| Crystal | Space group | Method | Result |
|---|---|---|---|
| BaZrS3 (barium zirconium trisulfide) | Cmcm, No. 63 | r2SCAN | unit cell volume (20 atoms) 492.8 Å³ |
| GeTa | Cmmm, No. 65 | PBEsol | conventional cell volume (Z = 2) 75.24 Å³ |
| BaH6Y3 | P4mm, No. 99 | r2SCAN | cell volume V (20 atoms) 323.2 Å³ |
| ZrTiSn2C4 | P3m1 | HSE06 | unit cell volume 122.5 Å³; number of formula units Z 1 |
| Pb4SSeTe2 | I-4, No. 82 | r2SCAN | volume of the unit cell 683.1 Å³; number of formula units Z 2 |
| S2SeSn3 | P-3m1, No. 164 | MACE-MPA-0 (machine-learned potential) | volume of the conventional unit cell (6 atoms) 156.0 Å³ |
| NaO (disodium peroxide) | P63/mmc, No. 194 | r2SCAN | unit cell volume 63.05 Å³; number of atoms in the cell 4 |
| Pb7S4Se3 | R-3m, No. 166 | PBE | conventional cell volume (hexagonal axes) 1188 Å³; number of atoms in the cell 42 |
| wurtzite cadmium(II) sulfide | P63mc, No. 186 | HSE06 | unit cell volume 102.0 Å³; number of atoms in the cell 4; volume per atom 25.50 Å³ |
| Cd3S3Se2Zn2 | R3m, No. 160 | Stillinger-Weber (force field) | cell volume (hexagonal axes, 30 atoms) 720.6 Å³; volume per atom 24.02 Å³ |
| TaAu | P4/mmm | r2SCAN | unit cell volume (Z = 1) 34.64 Å³ |
| Ba3IrO5 | P4bm | r2SCAN | unit cell volume 328.7 Å³; number of atoms in the cell 18 |